Computed values

At the DFT-LDA level, Na2Pd3O4 (space group Immm) shows a unit cell volume of 210.1 Å³ and a number of formula units Z of 2. According to r2SCAN meta-GGA, Y3ScO (space group Pm-3m) has a unit cell volume (Z = 1) of 117.4 Å³. At the rev-vdW-DF2 level, InGaS2Se (space group Cmc2_1) shows a unit cell volume of 472.6 Å³, a number of formula units Z of 4 and a volume per atom of 23.63 Å³. At the r2SCAN meta-GGA level, MgTaRhIr (space group F-43m) shows a unit cell volume (16 atoms) of 245.8 Å³ and a volume per atom of 15.36 Å³. At the AM05 level, Hf2InN (space group R3m) shows a unit cell volume (hexagonal axes, 12 atoms) of 196.0 Å³. According to rev-vdW-DF2, Cs2CuYCl6 (space group Fm-3m) has a unit cell volume of 1123 Å³ and a number of formula units Z of 4. At the DFT (PBEsol) level, TaMnGa (space group I4mm) shows a unit cell volume (6 atoms) of 84.34 Å³ and a volume per atom of 14.06 Å³. At the r2SCAN+rVV10 level, Ti4AlN4 (space group I4/m) shows a unit cell volume of 183.9 Å³ and a number of formula units Z of 2. According to r2SCAN meta-GGA, CaGa2N2 (space group P-6m2) has a unit cell volume (Z = 1) of 65.75 Å³ and a volume per atom of 13.15 Å³. At the r2SCAN meta-GGA level, LuPd2Sn (space group Fm-3m) shows a unit cell volume (16 atoms) of 296.2 Å³ and a volume per atom of 18.51 Å³. At the DFT (PBEsol) level, Fe3Cu (space group P6_3/mmc) shows a unit cell volume (8 atoms) of 85.80 Å³. At the r2SCAN meta-GGA level, Lu3Pd6AgAu2 (space group C2/m) shows a unit cell volume (24 atoms) of 412.5 Å³.